DFT results

According to HSE06+D3(BJ), a Bi_S center (site 4 of 4) in Hf2SnS4Se2 (P3m1, #156) (1/16 substitution) has a substitutional energy of 3.8 eV.